Calculated properties

Crystal & Space group & Case & Method & Remark & Result \\
\hline
BaTe2F10 & C2/c & - & r²SCAN+rVV10 & - & rms displacement u_rms of Ba along [100] at T = 298 K 0.131 Å; Ba rms displacement from equilibrium along b, ⟨u_b²⟩^(1/2), at 298 K 0.103 Å; root-mean-square displacement of barium along the c axis at 298 K 0.126 Å; rms displacement u_rms of Te along [100] at T = 298 K 0.115 Å; Te rms displacement from equilibrium along b, ⟨u_b²⟩^(1/2), at 298 K 0.112 Å; root-mean-square displacement of tellurium along the c axis at 298 K 0.128 Å \\
orthorhombic MnCoSi & Pnma & - & r²SCAN & - & average self-force constant of Mn 130 N/m; average self-force constant of Co 220 N/m; average self-force constant of Si 227 N/m \\
RbCe2Br8 & P-1 & - & r²SCAN+U & - & density of states at the Fermi level 0.85 per eV per atom \\
W3Mo & Pm-3n & - & r²SCAN & - & E_form 0.13 eV per atom \\
Ga4SbAs3 & P-43m & Sb_Ga & DD-RSH-CAM & further charges may be stable & emission bandwidth at room temperature for hole capture by a center of charge +1 0.29 eV \\
non-crystalline Ge30As39Te31 (at.%) & - & - & r²SCAN with HSE06's shift & a learned potential made the glass & index of refraction at 1550 nm 4.464 \\
YScW2C3 & Cm & - & r²SCAN & - & spectral reflectance R(λ) at 450 nm 36 %; spectral reflectance R(λ) at 550 nm 44 %; spectral reflectance R(λ) at 633 nm 48 %; spectral reflectance R(λ) at 650 nm 49 % \\
CsRbTcO4 & P2_1/m & - & r²SCAN & - & maximum spin moment within an atomic sphere 0.41 μ_B \\
Cu2ZnSnS4 & I-4 & neutral Sn vacancy, Sn-rich & r²SCAN & - & formation energy before geometry optimization 4.16 eV \\
MnSiO3 clinopyroxene & - & at a temperature of 300 K & r²SCAN+U & - & median velocity of phonons carrying heat along the best-conducting direction 2.5 km/s; median heat-carrier lifetime in the most thermally conductive direction 3.1 ps \\
CuAl2PS2 & I-4m2 & - & GGA-PBEsol & doubtful & relative permittivity εr (electronic contribution, averaged over directions) 7.346; average lattice thermal conductivity at room temperature 10.05 W/(m·K); κph(300 K) perpendicular to the c axis 12.03 W/(m·K); c-axis phonon thermal conductivity κph at room temperature 6.089 W/(m·K); mean κ_lat of the monoisotopic crystal at room temperature 10.10 W/(m·K); n_avg (long-wavelength limit, mean over directions) 2.710 \\
Cs2Cd(SeO3)2 & R-3m & - & r²SCAN & - & splitting of the top two valence bands 0.00 eV \\